DFT results

formula; space group; functional; result
intermetallic Zr₃NbAl₈; R3m; r²SCAN; "field gradient Vzz (Nb) -0.08 ×10²¹ V/m²; field gradient's asymmetry (Nb) 0.00; quadrupole coupling size (Nb) 0.624 MHz; highest NQR line (Nb) 0.104 MHz"
intermetallic Sc₃IrPd₂Sn₃; P-62m; r²SCAN; "states at the Fermi level per eV per atom of its element (Sc 3d) 0.53; states at the Fermi level per eV per atom of its element (Ir 5d) 0.18; states at the Fermi level per eV per atom of its element (Pd 4d) 0.095; states at the Fermi level per eV per atom of its element (Sn 5s) 0.007; states at the Fermi level per eV per atom of its element (Sn 5p) 0.19"
film of CdF₂(111) on Ba₂TiSi₂O₈(100); -; r2SCAN+rVV10 with HSE06 band edges; "valence offset (film less substrate) -1.09 eV; conduction offset (film less substrate) -1.73 eV"
scandium zinc sulfide Sc₂ZnS; Cmcm; r²SCAN; "electrons per atom (filled shells, Sc 3d) 2.0; band centre from the Fermi level (filled shells, Sc 3d) -2.22 eV; electrons per atom (filled shells, Zn 3d) 9.9; band centre from the Fermi level (filled shells, Zn 3d) -7.34 eV; electrons per atom (filled shells, S 3p) 4.8; band centre from the Fermi level (filled shells, S 3p) -5.32 eV"